First-principles data

TaCo2Ru (P4/mmm, no. 123) / r2SCAN / magnitude of C_Q(Co) 16.7 MHz / frequency of the uppermost Co NQR line 3.55 MHz / EFG tensor eigenvalue V_zz for Ru -0.99 ×10²¹ V/m² / asymmetry parameter of the electric field gradient at Ru 0.00 / magnitude of C_Q(Ru) 11.1 MHz / frequency of the uppermost Ru NQR line 3.32 MHz
ZrTiInAl (P4mm) / r2SCAN / magnitude of C_Q(Ti) 17.3 MHz / frequency of the uppermost Ti NQR line 3.71 MHz / EFG tensor eigenvalue V_zz for In -13.3 ×10²¹ V/m² / asymmetry parameter of the electric field gradient at In 0.00 / magnitude of C_Q(In) 248 MHz / frequency of the uppermost In NQR line 41.3 MHz